Computed values

compound; space group; system; functional; chemical isomer shift of neptunium with respect to NpAl2 [mm/s]
triclinic Hg2 Np1 O4; P-1, #2; 237Np Mössbauer spectroscopy; r²SCAN+rVV10; -53
orthorhombic Np2 O6 Pa1; Immm, #71; 237Np Mössbauer spectroscopy; r2SCAN; 11